Calculated properties

When antisite Si on the N sublattice in LiSi<sub>2</sub>N<sub>3</sub> (Cmc2<sub>1</sub>) (Wyckoff site 4a, x = 0, y = 0.23, z = 0.57) is calculated with r2SCAN with HSE06 band edges (remark: further charges may be stable), the E<sub>ZPL</sub> (hole capture, initial charge -1) is 3.51 eV, the Franck–Condon relaxation energy on hole trapping by the -1 charge state is 0.62 eV, the mean phonon energy E<sub>ph</sub> for capture of a hole by the -1 charge state is 88 meV, the lower limit on the Huang–Rhys factor for hole capture by a center of charge -1 is 7.0, the classical barrier ΔE<sub>b</sub> for non-radiative hole capture in the -1 charge state is 3.37 eV and the PL band maximum ħω_max for radiative capture of a VBM hole in charge state -1 is 2.89 eV.

When Y<sub>3</sub>Ni<sub>2</sub>Rh<sub>2</sub>Si<sub>4</sub> (Immm) is calculated with DFT-r2SCAN, the mean atoms-in-molecules (AIM) basin volume for Y is 14.9 Å^3, the mean atoms-in-molecules (AIM) basin volume for Ni is 18.5 Å^3, the mean atoms-in-molecules (AIM) basin volume for Rh is 18.9 Å^3 and the mean atoms-in-molecules (AIM) basin volume for Si is 17.4 Å^3.

When interstitial H in BaZn(BO<sub>3</sub>)F (P-6) is calculated with r2SCAN with HSE06 band edges, the (+/-) defect level above the top of the valence band is 3.24 eV and the (+/-) defect level below the bottom of the conduction band is 2.23 eV.

We ran r2SCAN shifted to the HSE06 gap on PrNdCu<sub>2</sub>O<sub>2</sub>S<sub>2</sub> (P4mm) and found that its RI at 589 nm (polarization ⊥ c) is 2.67 and its c-axis refractive index at 589 nm is 2.51.